{"compound": "potassium thallium indium chloride (KTl₂InCl₆)", "space_group": "R-3, rhombohedral", "method": "r²SCAN+rVV10", "computed smallest direct gap including spin–orbit coupling (SOC) [eV]": 4.14}
{"compound": "LiVTe₃O₁₂", "space_group": "P2, monoclinic", "method": "r²SCAN", "computed smallest direct gap including spin–orbit coupling (SOC) [eV]": 2.09}
{"compound": "LaTa₂O₅N", "space_group": "Pc, monoclinic", "method": "r²SCAN", "computed smallest direct gap including spin–orbit coupling (SOC) [eV]": 2.88}
{"compound": "sodium platinum fluoride (Na₃PtF₇)", "space_group": "Cm, monoclinic", "method": "r²SCAN", "computed smallest direct gap including spin–orbit coupling (SOC) [eV]": 2.84}